We ran HSE06+SOC on holes in AuIn5S8 (space group F-43m) and found that its S at carrier concentration 1e+18 cm⁻³ and T = 300 K is 737 μV/K, its S at carrier concentration 1e+19 cm⁻³ and T = 300 K is 538 μV/K, its S at carrier concentration 1e+20 cm⁻³ and T = 300 K is 340 μV/K and its S at carrier concentration 1e+21 cm⁻³ and T = 300 K is 142 μV/K.
We ran r2SCAN+U+rVV10 shifted to the HSE06 gap on TlMgMnCl$_6$ (space group P-3) and found that its ordinary index n$_o$ at 589 nm (E ⊥ c) is 1.69 and its real part of the refractive index for E ∥ c at 589 nm is 2.52.
When RuIrGeSi (space group P4mm) is calculated with DFT (r2SCAN), the resistivity–mean free path product in the basal plane is 10.61 10⁻¹⁶ Ω m² and the c-axis resistivity–mean free path product is 9.844 10⁻¹⁶ Ω m².
We ran DFT (PBEsol) on SrBaNI (space group P-6m2) and found that its long-wavelength refractive index n$_∞$ averaged over polarisation directions is 2.455.